rhombohedral Sb2Te3 in R-3m, #166
functional: SevenNet-0+D3(BJ) (machine-learned potential)
unit cell volume (hexagonal axes, 15 atoms): 470.2 Å³

cubic Rh3Ce in Pm-3m, #221
functional: PBE
unit cell volume (4 atoms): 66.92 Å³
volume per atom: 16.73 Å³

monoclinic Al2GaBAs4 in Cm, #8
functional: GFN1-xTB (tight binding)
cell volume V: 318.7 Å³
number of formula units Z: 2

Co5Al in P-62m
functional: r2SCAN
unit-cell volume: 66.54 Å³
number of atoms in the cell: 6

monoclinic WMoHf2Li4O12 in C2, #5
functional: MACE-MPA-0 (machine-learned potential)
cell volume: 512.3 Å³
number of atoms in the cell: 40

tetragonal TlSe2 in I4/mcm, #140
functional: r2SCAN+rVV10
volume of the conventional unit cell: 325.0 Å³
number of formula units Z: 4
volume per atom: 27.08 Å³

tetragonal Hf2SiGeO8 in I-4m2, #119
functional: PBEsol
cell volume V: 266.4 Å³
number of formula units Z: 2
volume per atom: 11.10 Å³

orthorhombic Al3AgTi4 in Pmmm, #47
functional: LDA
volume of the unit cell: 123.1 Å³
number of atoms in the cell: 8
volume per atom: 15.39 Å³

tetragonal BaH2 in P4/nmm, #129
functional: r2SCAN+rVV10
unit-cell volume: 110.5 Å³
number of atoms in the cell: 6

rhombohedral MgGeSSe in R3m, #160
functional: revPBE
volume of the unit cell (hexagonal axes, 12 atoms): 255.2 Å³

hexagonal K3RbO in P63/mmc, #194
functional: PBEsol
volume of the conventional unit cell: 523.4 Å³
number of atoms in the cell: 10

π-TmBO3
functional: r2SCAN
unit cell volume (Z = 12): 625.8 Å³

rhombohedral MgK2GeI6 in R3, #146
functional: r2SCAN+rVV10
unit-cell volume (hexagonal axes): 1144 Å³
number of formula units Z: 3

orthorhombic Ce2S2Cl5 in Cmmm, #65
functional: PBEsol
unit cell volume (18 atoms): 604.5 Å³
volume per atom: 33.58 Å³

monoclinic Al2Ru3Ge in P2/m, #10
functional: PBEsol
volume of the conventional unit cell: 79.19 Å³
number of formula units Z: 1
volume per atom: 13.20 Å³

hexagonal CrMnB4 in P6/mmm, #191
functional: HSE06
remark: doubtful
volume of the unit cell (Z = 2): 96.67 Å³